## Al1 As2 Y1 in No. 156
LDA results
electron effective mass: 0.11 electron masses

## La1 Mg4 Ru1 in No. 51
r²SCAN results
unscreened plasma energy of free electrons: 3.44 eV
least unscreened plasma energy over polarisations: 2.81 eV
lowest plasmon: 11.36 eV
plasmonic quality −ε1/ε2 at 633 nm: 0.28
sunlight absorbed by an opaque piece: 38 %
daylight through a 10 nm film: 29 %

## junction between Al₀.₅Ga₀.₅N and In₀.₀₆₂₅Al₀.₉₃₇₅N on AlN(0001)
HSE06+SOC results
remark: this method failed a lab check: barrier for holes
hole barrier from the first layer into the second: 0.257 eV

## Al2 As1 In2 P3 in No. 156, neutral vacant indium site (Va_In) (site 2 of 2), pure-element reservoirs, 32-atom supercell
HSE06 results
remark: doubtful: it includes the strain energy of another functional's geometry
formation energy: 4.78 eV